Formula; Symmetry; Case; Method; Result; measured
Tl2ZrB2O6; R-3m; temperature: 300; self-consistent phonons (a learned potential corrected by r2SCAN+rVV10, on DFT's structure as the potential relaxed it when warm); "SCPH vibrational entropy S_vib at 300 K (r2SCAN-corrected potential) 260 J/(mol K); dynamical stabilization temperature (SCPH, r2SCAN-corrected potential) 0.0 K; lattice anharmonicity σ at 300 K (SCPH with an r²SCAN-corrected force field, zero-point effects omitted) 0.26"; -
antiperovskite Ca3PN; Pnma; temperature: 300; self-consistent phonons (a learned potential corrected by r2SCAN, on DFT's structure as the potential relaxed it when warm); "SCPH vibrational entropy S_vib at 300 K (r2SCAN-corrected potential) 135.0 J/(mol K); dynamical stabilization temperature (SCPH, r2SCAN-corrected potential) 0.0 K"; -
Sr2SF2; P-3m1; temperature: 300; self-consistent phonons (a learned potential corrected by r2SCAN, on DFT's structure as the potential relaxed it when warm); "SCPH vibrational entropy S_vib at 300 K (r2SCAN-corrected potential) 151.5 J/(mol K); dynamical stabilization temperature (SCPH, r2SCAN-corrected potential) 0.0 K"; -
WZnN2; P63/mmc; temperature: 300; self-consistent phonons (a learned potential corrected by r2SCAN, on DFT's structure as the potential relaxed it when warm); "SCPH vibrational entropy S_vib at 300 K (r2SCAN-corrected potential) 76.4 J/(mol K); dynamical stabilization temperature (SCPH, r2SCAN-corrected potential) 0.0 K"; -
rock-salt silver iodide (AgI); -; temperature: 300; self-consistent phonons (a learned potential corrected by r2SCAN+rVV10, on DFT's structure as the potential relaxed it when warm); "SCPH vibrational entropy S_vib at 300 K (r2SCAN-corrected potential) 110.0 J/(mol K); dynamical stabilization temperature (SCPH, r2SCAN-corrected potential) 0.0 K"; AgI (phase not stated): standard entropy 114 J/(mol K) (298 K)